crystal	method	work of separation [J/m²]	shortest distance across [Å]	contact potential [eV]
I41/amd Sn(100) on I4/mcm Ta2B(101)	r2SCAN+rVV10	3.03	2.42	0.617